[r²SCAN] La4As3Te (Cmmm): lowest plasma frequency of any direction = 3.13 eV, highest plasma frequency of any direction = 3.33 eV, root-mean-square Fermi velocity = 6.78 10⁵ m/s, resistivity times mean free path = 32.4 10⁻¹⁶ Ω m², resistivity times mean free path, along the best axis = 30.8 10⁻¹⁶ Ω m², resistivity times mean free path, along the worst axis = 34.5 10⁻¹⁶ Ω m²
[r²SCAN] ThPt3 (Pm-3m): lowest plasma frequency of any direction = 2.18 eV, highest plasma frequency of any direction = 2.18 eV, root-mean-square Fermi velocity = 2.79 10⁵ m/s, resistivity times mean free path = 59.5 10⁻¹⁶ Ω m², resistivity times mean free path, along the best axis = 59.5 10⁻¹⁶ Ω m², resistivity times mean free path, along the worst axis = 59.5 10⁻¹⁶ Ω m²
[r²SCAN] HfTiNi (Ima2): lowest plasma frequency of any direction = 1.53 eV, highest plasma frequency of any direction = 2.23 eV, root-mean-square Fermi velocity = 1.75 10⁵ m/s, resistivity times mean free path = 27.0 10⁻¹⁶ Ω m², resistivity times mean free path, along the best axis = 19.0 10⁻¹⁶ Ω m², resistivity times mean free path, along the worst axis = 37.3 10⁻¹⁶ Ω m²
[r²SCAN] Y2AlSi2 (Immm): lowest plasma frequency of any direction = 3.11 eV, highest plasma frequency of any direction = 5.10 eV, root-mean-square Fermi velocity = 5.20 10⁵ m/s, resistivity times mean free path = 17.7 10⁻¹⁶ Ω m², resistivity times mean free path, along the best axis = 11.8 10⁻¹⁶ Ω m², resistivity times mean free path, along the worst axis = 26.1 10⁻¹⁶ Ω m²
[r²SCAN] WAl4 (Cm): lowest plasma frequency of any direction = 1.32 eV, highest plasma frequency of any direction = 3.02 eV, root-mean-square Fermi velocity = 3.03 10⁵ m/s, resistivity times mean free path = 34.5 10⁻¹⁶ Ω m², resistivity times mean free path, along the best axis = 20.3 10⁻¹⁶ Ω m², resistivity times mean free path, along the worst axis = 73.9 10⁻¹⁶ Ω m²
[r²SCAN] Cs3Tl5 (C2/c): lowest plasma frequency of any direction = 0.59 eV, highest plasma frequency of any direction = 1.97 eV, root-mean-square Fermi velocity = 2.90 10⁵ m/s, resistivity times mean free path = 104.5 10⁻¹⁶ Ω m², resistivity times mean free path, along the best axis = 45.9 10⁻¹⁶ Ω m², resistivity times mean free path, along the worst axis = 290.9 10⁻¹⁶ Ω m²
[r²SCAN] Ti2TcH2 (I4/mmm): lowest plasma frequency of any direction = 3.98 eV, highest plasma frequency of any direction = 5.07 eV, root-mean-square Fermi velocity = 5.28 10⁵ m/s, resistivity times mean free path = 14.0 10⁻¹⁶ Ω m², resistivity times mean free path, along the best axis = 10.8 10⁻¹⁶ Ω m², resistivity times mean free path, along the worst axis = 16.5 10⁻¹⁶ Ω m²
[r²SCAN] Pd3Pb (Pm-3m): lowest plasma frequency of any direction = 1.82 eV, highest plasma frequency of any direction = 1.82 eV, root-mean-square Fermi velocity = 3.52 10⁵ m/s, resistivity times mean free path = 62.2 10⁻¹⁶ Ω m², resistivity times mean free path, along the best axis = 62.2 10⁻¹⁶ Ω m², resistivity times mean free path, along the worst axis = 62.2 10⁻¹⁶ Ω m²
[r²SCAN+rVV10] Hg4TaCl6 (Cmcm): lowest plasma frequency of any direction = 0.24 eV, highest plasma frequency of any direction = 6.46 eV, root-mean-square Fermi velocity = 15.13 10⁵ m/s, resistivity times mean free path = 48.3 10⁻¹⁶ Ω m², resistivity times mean free path, along the best axis = 18.0 10⁻¹⁶ Ω m², spin polarisation of the current, negative for the minority spin = 0.0 %
[r²SCAN] Hf2CAs (P6_3/mmc): lowest plasma frequency of any direction = 2.52 eV, highest plasma frequency of any direction = 5.22 eV, root-mean-square Fermi velocity = 5.13 10⁵ m/s, resistivity times mean free path = 13.1 10⁻¹⁶ Ω m², resistivity times mean free path, along the best axis = 9.8 10⁻¹⁶ Ω m², resistivity times mean free path, along the worst axis = 39.5 10⁻¹⁶ Ω m²
[r²SCAN] Mo2SbS2 (P2_1/m): lowest plasma frequency of any direction = 1.28 eV, highest plasma frequency of any direction = 4.02 eV, root-mean-square Fermi velocity = 3.73 10⁵ m/s, resistivity times mean free path = 28.1 10⁻¹⁶ Ω m², resistivity times mean free path, along the best axis = 13.4 10⁻¹⁶ Ω m², resistivity times mean free path, along the worst axis = 88.7 10⁻¹⁶ Ω m²
[r²SCAN] AuTh2ON (I-4m2): lowest plasma frequency of any direction = 2.39 eV, highest plasma frequency of any direction = 4.29 eV, root-mean-square Fermi velocity = 4.35 10⁵ m/s, resistivity times mean free path = 16.3 10⁻¹⁶ Ω m², resistivity times mean free path, along the best axis = 12.8 10⁻¹⁶ Ω m², resistivity times mean free path, along the worst axis = 36.1 10⁻¹⁶ Ω m²
[PBEsol] CrB-type yttrium monosilicide (Cmcm): lowest plasma frequency of any direction = 2.12 eV, highest plasma frequency of any direction = 5.44 eV, root-mean-square Fermi velocity = 4.64 10⁵ m/s, resistivity times mean free path = 17.0 10⁻¹⁶ Ω m², resistivity times mean free path, along the best axis = 8.0 10⁻¹⁶ Ω m², resistivity times mean free path, along the worst axis = 52.6 10⁻¹⁶ Ω m²
[PBE] NbW2Al8 (C2/m): lowest plasma frequency of any direction = 1.59 eV, highest plasma frequency of any direction = 1.91 eV, root-mean-square Fermi velocity = 1.82 10⁵ m/s, resistivity times mean free path = 29.9 10⁻¹⁶ Ω m², resistivity times mean free path, along the best axis = 26.3 10⁻¹⁶ Ω m², resistivity times mean free path, along the worst axis = 37.0 10⁻¹⁶ Ω m²
[r²SCAN] AuIn2 (Fm-3m): lowest plasma frequency of any direction = 7.64 eV, highest plasma frequency of any direction = 7.64 eV, root-mean-square Fermi velocity = 12.66 10⁵ m/s, resistivity times mean free path = 11.1 10⁻¹⁶ Ω m², resistivity times mean free path, along the best axis = 11.1 10⁻¹⁶ Ω m², resistivity times mean free path, along the worst axis = 11.1 10⁻¹⁶ Ω m²
[r²SCAN] LiSc3C4 (Immm): lowest plasma frequency of any direction = 2.67 eV, highest plasma frequency of any direction = 4.21 eV, root-mean-square Fermi velocity = 3.33 10⁵ m/s, resistivity times mean free path = 16.2 10⁻¹⁶ Ω m², resistivity times mean free path, along the best axis = 11.6 10⁻¹⁶ Ω m², resistivity times mean free path, along the worst axis = 21.8 10⁻¹⁶ Ω m²